DFT results

compound, symmetry, case, method, electronic heat capacity coefficient [mJ/(mol K²)]
NbS, "P6₃/mmc, no. 194", initially wurtzite, PBEsol+DMFT, 6.006
TiTaGe, P4/nmm, -, PBEsol+DMFT, 4.926
ε-Ni₃N, -, "(101̄0) biaxial strain, ε = +1%", PBEsol+DMFT, 8.276
VO, "P6̄2m, no. 189", -, PBEsol+DMFT, 13.870
Ni₂CuIn₂, "P3̄m1, no. 164", -, PBEsol+DMFT, 8.240
ScCo₂Sn, "Fm3̄m, no. 225", -, PBEsol+DMFT, 37.188
TiPtCuAl, F-43m, -, PBEsol+DMFT, 4.100
Ta₂NbC₂Si, "I4mm, no. 107", -, PBEsol+DMFT, 4.032